DFT results

Crystal  Space group  Functional  ωp [eV]  √⟨v_F²⟩ [×10⁵ m/s]  ρ0 × λ [×10⁻¹⁶ Ω m²]  Minimum unscreened plasma frequency [eV]  Maximum plasma frequency [eV]  Product of resistivity and electron mean free path along the most favourable axis [×10⁻¹⁶ Ω m²]
Ru5Ti4Mg  P4/mmm, #123  r2SCAN  4.78  5.39  13.0  4.77  4.78  12.6